Rh2YLa in Pm, monoclinic; DFT-r2SCAN; density: 8.079 g/cm³; mean distance to the nearest neighbour: 2.866 Å; mean distance from La to its 7 nearest neighbours: 3.009 Å; mean distance from Y to its 7 nearest neighbours: 2.985 Å
Hf3SiN in Cmcm, orthorhombic; DFT-r2SCAN; density: 12.13 g/cm³; energy above competing phases: -6 meV/atom; cohesive energy: 6.96 eV/atom; states at Fermi level: 0.40 per eV per atom